First-principles data

Compound; Symmetry; Functional; Remark; Result
lithium iron fluoride Li4Fe3F12; No. 148; r2SCAN+U; -; unit-cell volume (hexagonal axes, Z = 3) 586.0 Å³
Cs3Li3As2; R-3m; r2SCAN+D3(BJ)-ATM; -; "unit-cell volume (hexagonal axes) 801.0 Å³; number of formula units Z 3"
TiNBr (titanium nitride bromide); No. 29; HSE06+D3; -; "unit-cell volume (Z = 4) 264.8 Å³; volume per atom 22.07 Å³"
LiGaCl4 (lithium tetrachlorogallate); No. 12; PBE+D3(BJ); -; unit-cell volume (Z = 2) 252.7 Å³
LaYNi2Se6; P4/mmm; DFT-PBE; -; unit-cell volume (Z = 1) 215.5 Å³
GaAlBP3; P3m1; MACE-MPA-0 (machine-learned potential); -; unit-cell volume (Z = 1) 106.7 Å³
MoAg intermetallic; No. 65; PW91; -; "unit-cell volume 66.04 Å³; number of formula units Z 2; volume per atom 16.51 Å³"
Al3As2Sb; No. 119; DFT-PBEsol; -; "unit-cell volume (Z = 2) 299.3 Å³; volume per atom 24.94 Å³"
Cs4Mg2Cd2Sb3As; Fmm2; PET-OMat-S (machine-learned potential); -; "unit-cell volume 1756 Å³; number of atoms in the cell 48"
Li2WO4 (lithium tungstate); No. 12; r2SCANh; -; "unit-cell volume (28 atoms) 293.2 Å³; volume per atom 10.47 Å³"
CoPt2Ni intermetallic; No. 65; DFT-PBEsol; not the ground state; unit-cell volume (8 atoms) 102.6 Å³
LiSr3GaAs2S2; No. 10; DFT-r2SCAN; -; "unit-cell volume (Z = 2) 449.1 Å³; volume per atom 24.95 Å³"
Au2InSnBi intermetallic; No. 12; r2SCAN+rVV10; -; unit-cell volume (Z = 4) 496.4 Å³
Tl6SiGeF14; No. 65; DFT-r2SCAN; -; "unit-cell volume 736.4 Å³; number of formula units Z 2; volume per atom 16.74 Å³"
Bi2O2Te (bismuth oxytelluride); No. 139; DFT-HSE06; -; "unit-cell volume 200.8 Å³; number of atoms in the cell 10"
PtNiCu6 intermetallic; No. 12; DFT-PBEsol; -; unit-cell volume (16 atoms) 187.4 Å³
barium aluminum iridium oxide BaAl2Ir2O7; No. 176; DFT-HSE06; -; "unit-cell volume 310.3 Å³; number of atoms in the cell 24"
lithium holmium oxide LiHoO2; No. 14; r2SCAN+rVV10; -; unit-cell volume (16 atoms) 200.8 Å³
sodium scandium tin nitride NaScSnN2; No. 186; r2SCAN+rVV10; -; unit-cell volume (10 atoms) 153.3 Å³
aluminum molybdenum oxide Al3MoO6; No. 148; DFT-HSE06; -; "unit-cell volume (hexagonal axes, Z = 6) 546.6 Å³; volume per atom 9.110 Å³"
strontium calcium sulfide SrCaS2; No. 123; DFT-r2SCAN; -; "unit-cell volume 101.9 Å³; number of atoms in the cell 4"
SnGeSi4N8; No. 6; DFT-PBE; -; "unit-cell volume 166.4 Å³; number of atoms in the cell 14"
β-cesium lead iodide; -; PET-OMat-S (machine-learned potential); -; "unit-cell volume 506.7 Å³; number of atoms in the cell 10"
ferroelectric orthorhombic zirconia; -; DFT-PBEsol; -; "unit-cell volume (Z = 4) 134.8 Å³; volume per atom 11.24 Å³"
lithium indium ruthenium hydride LiInRuH6; No. 149; DFT-PBEsol; -; unit-cell volume (9 atoms) 87.62 Å³
LiIn2F6; P321; DFT-PBEsol; -; "unit-cell volume 125.5 Å³; number of atoms in the cell 9"
Sn3GeO8; No. 8; DFT-PBEsol; -; "unit-cell volume 311.2 Å³; number of formula units Z 2"
scandium gallium aluminum nitride ScGa2AlN4; No. 111; MACE-MPA-0+D3(BJ) (machine-learned potential); -; unit-cell volume (8 atoms) 94.54 Å³
lithium magnesium tin selenide Li2MgSnSe4; No. 39; r2SCAN+rVV10; -; "unit-cell volume 813.8 Å³; number of formula units Z 4"
HfPd2In intermetallic; No. 123; DFT-HSE06; -; unit-cell volume (Z = 1) 72.89 Å³
Sc2InAlN4; P2/m; DFT (LDA); -; "unit-cell volume (8 atoms) 85.03 Å³; volume per atom 10.63 Å³"
TiSi2 (titanium disilicide); No. 11; DFT-r2SCAN; -; unit-cell volume (6 atoms) 84.97 Å³